potassium titanium hafnium oxide (KTiHf$_{2}$O$_{6}$) in Amm2 by MACE-MPA-0+D3(BJ) (machine-learned potential) -> unit cell volume (20 atoms) 277.1 Å³
stannite Cu2ZnSiTe4 in I-42m by r²SCAN -> conventional cell volume (Z = 2) 425.4 Å³, volume per atom 26.59 Å³
TeOF$_{2}$ in Pnma by r2SCAN+rVV10 -> unit cell volume (16 atoms) 220.2 Å³
Sr-Be-Ti-Pb compound SrBeTiPb$_{2}$ in P4/nmm by PET-OMat-S (machine-learned potential) -> cell volume 249.0 Å³, number of formula units Z 2
InGaB$_{2}$P$_{4}$ in P1 by PBEsol -> unit cell volume 396.0 Å³, number of formula units Z 3, volume per atom 16.50 Å³
Ni4PdAgIn6 in P2/m by BEEF-vdW -> unit-cell volume 236.0 Å³, number of formula units Z 1, volume per atom 19.67 Å³
zincblende HgTe by PBEsol -> cell volume (Z = 4) 276.8 Å³
strontium cadmium oxide (Sr$_{2}$CdO$_{3}$) in Imm2 by OFR2 -> unit cell volume 188.0 Å³, number of atoms in the cell 12
silver oxide (Ag$_{3}$O$_{4}$) in P2$_{1}$/c by PBEsol -> cell volume 180.2 Å³, number of atoms in the cell 14
Sc$_{3}$BrCl$_{2}$I$_{6}$ in Cm by rVV10 -> conventional cell volume 972.0 Å³, number of formula units Z 2, volume per atom 40.50 Å³
ScInGaN3 in Cm by SevenNet-l3i5 (machine-learned potential) -> unit cell volume 337.8 Å³, number of formula units Z 4
AgAlSTe in Cc by r²SCAN -> unit cell volume (16 atoms) 409.8 Å³
LaRh2ZnIn2 in Cccm by HSEsol -> volume of the unit cell (Z = 4) 473.4 Å³
Hf-Ga-Sn compound Hf$_{5}$GaSn$_{3}$ in P6$_{3}$/mcm by r²SCAN -> cell volume (18 atoms) 371.7 Å³, volume per atom 20.65 Å³
W$_{2}$SSe$_{3}$ in P-3m1 by LDA -> cell volume (12 atoms) 226.8 Å³
Rb5S2Cl in P21/c by r2SCAN+rVV10 -> unit-cell volume (Z = 4) 1134 Å³